{"compound": "In2BiSbS4", "space_group": "P2/m, no. 10", "method": "GGA-PBEsol", "remark": "without LO-TO splitting", "top optical phonon [cm⁻¹]": 219}
{"compound": "MnPtNi4 intermetallic", "space_group": "Cmmm, no. 65", "system": "ε_[100] = +0.75%, uniaxial", "method": "r2SCAN meta-GGA", "remark": "without LO-TO splitting", "top optical phonon [cm⁻¹]": 265}
{"compound": "BaAlSb2O8", "space_group": "P-3m1", "method": "HSE06 hybrid DFT", "remark": "without LO-TO splitting", "top optical phonon [cm⁻¹]": 886}
{"compound": "palladium nickel indium antimonide PdNi2InSb", "space_group": "P3m1, no. 156", "system": "at a pressure of 5 GPa", "method": "r2SCAN meta-GGA", "remark": "without LO-TO splitting", "top optical phonon [cm⁻¹]": 287}